First-principles data

a-Ge32Si33Te35 | r²SCAN+rVV10 (remark: a learned potential made the glass) | vibrational entropy at room temperature: 4.29 k_B per atom | zero point energy EZP: 35.0 meV per atom
TiCoNi2Sb4 (P-3m1) | PET-OMat, harmonic, at constant volume, on a structure that the potential relaxed and DFT didn't | constant-volume heat capacity CV at 298 K (MLIP, harmonic approximation): 189.6 J/(mol K)
TiTaC (P3m1) | r2SCAN | ΔE_hull: 51 meV per atom | E_coh: 7.44 eV per atom | total density of states (TDOS) at EF: 0.65 per eV per atom | unrenormalised electronic heat capacity coefficient: 4.62 mJ/(mol K²) | calculated density: 9.93 g/cm³ | formation energy E_f calculated with spin–orbit coupling (SOC): -0.689 eV per atom
LaCuO3 (R-3c), +0.5% biaxial strain in the (0001) plane | PBEsol+DMFT | Sommerfeld constant: 3.730 mJ/(mol K²)
Hf4TaIn3 (I4/mmm) | r2SCAN | ΔE_hull: 28 meV per atom | E_coh: 5.26 eV per atom | total density of states (TDOS) at EF: 0.87 per eV per atom | unrenormalised electronic heat capacity coefficient: 16.40 mJ/(mol K²) | calculated density: 12.25 g/cm³ | formation energy E_f calculated with spin–orbit coupling (SOC): -0.187 eV per atom
Sr4NiRu3O12 (Im-3m, cubic) | r²SCAN+U | ΔE_hull: 35 meV per atom | total density of states (TDOS) at EF: 0.33 per eV per atom | unrenormalised electronic heat capacity coefficient: 15.6 mJ/(mol K²) | calculated density: 6.19 g/cm³
BaIn (Pmma) | r2SCAN | ΔE_hull: 28 meV per atom | E_coh: 2.77 eV per atom | total density of states (TDOS) at EF: 0.44 per eV per atom | unrenormalised electronic heat capacity coefficient: 2.10 mJ/(mol K²) | calculated density: 5.64 g/cm³
Ba3Be4Si4B4O21 (Pmn2_1, orthorhombic) | r²SCAN, harmonic, at constant volume | harmonic phonon specific heat Cph at 298 K using the r2SCAN functional: 526 J/(mol K)
Co2N (dicobalt nitride) (Pnnm, orthorhombic) | PBEsol+DMFT | Sommerfeld constant: 14.547 mJ/(mol K²)
TaTiSi2 (Pmc2_1, orthorhombic), m/n superlattice, m = 2, n = 2 | PBEsol+DMFT | Sommerfeld constant: 4.708 mJ/(mol K²)
Pt3Bi2S2 (I213) | r2SCAN | ΔE_hull: 51 meV per atom | E_coh: 4.31 eV per atom | total density of states (TDOS) at EF: 0.19 per eV per atom | unrenormalised electronic heat capacity coefficient: 3.15 mJ/(mol K²) | calculated density: 11.56 g/cm³ | formation energy E_f calculated with spin–orbit coupling (SOC): -0.305 eV per atom
Ba2ScAlSe5 (Cmc2_1, orthorhombic) | r²SCAN+rVV10 | Cv(50 K): 86.4 J/(mol K) | Cv(100 K): 156.6 J/(mol K) | Cv(200 K): 200.7 J/(mol K) | Cv(298 K): 212.4 J/(mol K) | Cv(600 K): 221.4 J/(mol K) | Cv(1000 K): 223.2 J/(mol K)
AgAuSn4 (I-4m2, tetragonal) | r2SCAN | ΔE_hull: 152 meV per atom | E_coh: 3.12 eV per atom | total density of states (TDOS) at EF: 0.44 per eV per atom | unrenormalised electronic heat capacity coefficient: 6.24 mJ/(mol K²) | calculated density: 8.91 g/cm³ | formation energy E_f calculated with spin–orbit coupling (SOC): 0.106 eV per atom
Mn12P5 (I4/m, tetragonal) | r2SCAN | ΔE_hull: 56 meV per atom | E_coh: 3.71 eV per atom | total density of states (TDOS) at EF: 0.39 per eV per atom | unrenormalised electronic heat capacity coefficient: 15.6 mJ/(mol K²) | calculated density: 6.46 g/cm³
Ti4CN3 (Pm-3m, cubic) | r2SCAN | ΔE_hull: 5 meV per atom | E_coh: 6.82 eV per atom | total density of states (TDOS) at EF: 0.36 per eV per atom | unrenormalised electronic heat capacity coefficient: 6.80 mJ/(mol K²) | calculated density: 5.30 g/cm³
KLiZnO2 (C2/m, monoclinic) | r2SCAN | Cv(50 K): 18.5 J/(mol K) | Cv(100 K): 47.0 J/(mol K) | Cv(200 K): 83.5 J/(mol K) | Cv(298 K): 101.5 J/(mol K) | Cv(600 K): 118.0 J/(mol K) | Cv(1000 K): 122.0 J/(mol K)
TiS2 (titanium disulphide) (P4_2/mnm, tetragonal), under 6 GPa pressure | PBEsol+DMFT | Sommerfeld constant: 0.309 mJ/(mol K²) [experiment: TiS2 (P-3m1) at ambient pressure: Sommerfeld coefficient 0.81 mJ/(mol K²) (metallic, degenerate sample, low-temperature heat capacity)]
V3Te2 (I4/mmm, tetragonal) | r²SCAN+rVV10 | ΔE_hull: 247 meV per atom | E_coh: 4.22 eV per atom | total density of states (TDOS) at EF: 0.42 per eV per atom | unrenormalised electronic heat capacity coefficient: 4.95 mJ/(mol K²) | calculated density: 6.83 g/cm³ | formation energy E_f calculated with spin–orbit coupling (SOC): -0.254 eV per atom
SrAgAs (P-62m, hexagonal) | r2SCAN | Cv(50 K): 37.5 J/(mol K) | Cv(100 K): 60.6 J/(mol K) | Cv(200 K): 70.8 J/(mol K) | Cv(298 K): 72.9 J/(mol K) | Cv(600 K): 74.4 J/(mol K) | Cv(1000 K): 74.7 J/(mol K)
La2Ag2Sn3 (Cmcm, orthorhombic) | r2SCAN | ΔE_hull: 9 meV per atom | E_coh: 3.99 eV per atom | total density of states (TDOS) at EF: 0.26 per eV per atom | unrenormalised electronic heat capacity coefficient: 4.27 mJ/(mol K²) | calculated density: 7.64 g/cm³ | formation energy E_f calculated with spin–orbit coupling (SOC): -0.655 eV per atom
LaAu4Zn6 (P-6m2, hexagonal) | r2SCAN | ΔE_hull: 10 meV per atom | E_coh: 2.83 eV per atom | total density of states (TDOS) at EF: 0.41 per eV per atom | unrenormalised electronic heat capacity coefficient: 10.7 mJ/(mol K²) | calculated density: 11.07 g/cm³ | formation energy E_f calculated with spin–orbit coupling (SOC): -0.445 eV per atom
VFeSb (P6_3/mmc, hexagonal), -3% strain applied along the [1-100] axis | PBEsol+DMFT | Sommerfeld constant: 17.523 mJ/(mol K²)
Ag3MoBr6Cl2 (C2/m, monoclinic) | r²SCAN+U+rVV10 | ΔE_hull: 69 meV per atom | total density of states (TDOS) at EF: 0.68 per eV per atom | unrenormalised electronic heat capacity coefficient: 19.3 mJ/(mol K²) | calculated density: 5.16 g/cm³
La2NiIr3 (R-3m) | r²SCAN, quasi-harmonic to first order, at constant pressure, with the electrons' part, if any | heat capacity at constant pressure at room temperature (r2SCAN): 150.6 J/(mol K)
Ti4Ir2Co4NiPtAl4 (I-42m, tetragonal), +2% axial strain along [001] at fixed cross-section | PBEsol+DMFT | Sommerfeld constant: 71.63 mJ/(mol K²)
MgTiRhPd (F-43m) | r2SCAN | ΔE_hull: 81 meV per atom | E_coh: 4.67 eV per atom | total density of states (TDOS) at EF: 0.70 per eV per atom | unrenormalised electronic heat capacity coefficient: 6.64 mJ/(mol K²) | calculated density: 7.77 g/cm³
Ru2TiSi (P4/mmm) | r2SCAN | ΔE_hull: 79 meV per atom | E_coh: 6.38 eV per atom | total density of states (TDOS) at EF: 0.04 per eV per atom | unrenormalised electronic heat capacity coefficient: 0.40 mJ/(mol K²) | calculated density: 8.72 g/cm³
Ta2Nb10Sn3As (Pmmm, orthorhombic) | r2SCAN | ΔE_hull: 41 meV per atom | E_coh: 6.05 eV per atom | total density of states (TDOS) at EF: 1.15 per eV per atom | unrenormalised electronic heat capacity coefficient: 43.5 mJ/(mol K²) | calculated density: 9.82 g/cm³ | formation energy E_f calculated with spin–orbit coupling (SOC): -0.244 eV per atom
Rb5Np2F12 (P-1, triclinic) | r²SCAN+U | ΔE_hull: 49 meV per atom | total density of states (TDOS) at EF: 0.49 per eV per atom | unrenormalised electronic heat capacity coefficient: 21.8 mJ/(mol K²) | calculated density: 4.90 g/cm³ | density of states at the Fermi level with spin-orbit coupling: 0.52 per eV per atom
OsPdP (F-43m) | PBEsol+DMFT | Sommerfeld constant: 2.664 mJ/(mol K²)
SrNb2Ir2 (I4/mmm) | r2SCAN | ΔE_hull: 0.0 meV per atom | E_coh: 6.28 eV per atom | total density of states (TDOS) at EF: 0.52 per eV per atom | unrenormalised electronic heat capacity coefficient: 6.15 mJ/(mol K²) | calculated density: 10.26 g/cm³ | formation energy E_f calculated with spin–orbit coupling (SOC): -0.497 eV per atom
filled skutterudite PrOs4As12 | r2SCAN (remark: 4f levels left out) | ΔE_hull: 0.0 meV per atom | total density of states (TDOS) at EF: 0.50 per eV per atom | unrenormalised electronic heat capacity coefficient: 20.1 mJ/(mol K²) | calculated density: 9.50 g/cm³ | formation energy E_f calculated with spin–orbit coupling (SOC): -0.409 eV per atom [experiment: Sommerfeld coefficient 1003 mJ/(mol K²) (filled skutterudite, single crystal, approximate, in antiferromagnetic phase below about 1.3 K; much smaller above 10 K, specific heat fit)]